Calculated properties

r2SCAN+rVV10 and r2SCAN gives ordered Mg0.5Cd0.5Te (I-42d, No. 122) a mean energy of the longitudinal polar phonons of 25 meV. r²SCAN gives Ca3Zr2SnN6 (C2/m, No. 12) a mean energy of the longitudinal polar phonons of 71 meV. r²SCAN gives YAgSe2 (P-421m, No. 113) a mean energy of the longitudinal polar phonons of 27 meV. r2SCAN+rVV10 and r2SCAN gives YBiTe3 (R3m, No. 160) a mean energy of the longitudinal polar phonons of 14 meV. r²SCAN gives Pb5ZrTi4O15 (Cmm2, No. 35) a mean energy of the longitudinal polar phonons of 60 meV.